Compound; Space group; Case; Functional; Result
LaCu2Zn2; I4/mmm; -; LDA; mean density of states in a window of roughly ±0.2 eV centred on E_F 0.679 states/eV per atom
MgNi2Te3; P6322; +0.8% biaxial strain in the (0001) plane; PBEsol; average volume per atom 20 Å3/atom
Ni2S; C2/c, No. 15; -; r2SCAN; worst-axis resistivity scaling figure of merit ρ_0 × λ 15.9 ×10⁻¹⁶ Ω m²
Na3Cr3SnO8; R-3m, No. 166; -; r²SCAN+U; average volume per atom 11 Å3/atom
LiCaNpO5; C2/c; -; r2SCAN; "E_above_hull 59 meV/atom; cohesive energy 5.59 eV/atom; calculated density 5.44 g/cc; ΔH_f (incl. SOC) -2.858 eV/atom"
Pnna BiTaO4 (010)/P21/m HfS3 (001) heterostructure; -; -; r²SCAN+rVV10 with HSE06 band edges; "valence band discontinuity ΔE_v (positive if higher in BiTaO4) 0.715 eV; conduction band discontinuity ΔE_c (positive if higher in BiTaO4) 2.99 eV"
CsP2AtO8; C2/m, No. 12; -; r2SCAN; "principal EFG component V_zz at the Cs site -5.77 ×10²¹ V/m²; EFG asymmetry (Cs) 0.45; size of the Cs NMR quadrupolar coupling C_Q 0.479 MHz; Cs NQR frequency ν_NQR (highest line) 0.100 MHz; principal EFG component V_zz at the P site -5.37 ×10²¹ V/m²; EFG asymmetry (P) 0.11"
ScZr2Cu2; P4/mbm, No. 127; -; r2SCAN; "hyperbolic bandwidth 0.00 eV; average interband dielectric loss factor ε″ over the 800–2500 nm band 51"